Calculated properties

YbFe2Ge2 in I4/mmm, (101) surface, ending in Yb over Fe and, on the other side, ending in Fe over Ge by DFT (r2SCAN) -> surface energy averaged over both terminations 1.47 J m⁻², mean tensile surface stress τ (in-plane average) -0.1 N/m
monoclinic Ni5HgBr12 in C2/m by r2SCAN+U+rVV10 -> E above hull 17 meV per atom, D_calc 5.45 g/cm³, spin-orbit-corrected formation energy per atom -0.624 eV/atom
cubic inverse perovskite Ca3GeO, at 4 GPa by LAK -> strong-absorption onset (α = 10 μm⁻¹) 1.158 eV, reflectivity at 589 nm 32.72 %, index of refraction at 589 nm 3.196, k (589 nm) 1.182, index of refraction at 193 nm 1.141, k (193 nm) 1.566
rhombohedral NbTi3N4 in R-3m by r2SCAN with the coupling to phonons -> r2SCAN electronic specific heat coefficient γ, including any spin-orbit correction 9.37 mJ/(mol K²)
YGe3(001) [Cmcm]/NaBr(100) [Fm-3m] stack by r2SCAN+rVV10 with HSE06 band edges (remark: this method failed a lab check: a barrier's change between two metals on one substrate) -> Φ_Bn 2.00 eV, Φ_Bp 3.33 eV
rhombohedral Ta3TiO6 in R-3 by r2SCAN+U -> E above hull 10 meV per atom, D_calc 8.75 g/cm³, spin-orbit-corrected formation energy per atom -2.832 eV/atom
cubic AlRuCrHf in F-43m, Ti atom occupying a Cr lattice site (Ti_Cr), 1 in 8 by hybrid DFT (HSE06) -> calculated largest eigenvalue gap in the neighborhood of the Fermi level 0.273 eV, calculated HOMO-LUMO energy gap ΔE_HL 0.273 eV, total spin magnetic moment of the cell 22 μB, largest local spin magnetic moment μ_spin 3.464 μB
Zr2Rh3Zn in P-3m1 by DFT (r2SCAN) (remark: elastically unstable) -> D_calc 9.49 g/cm³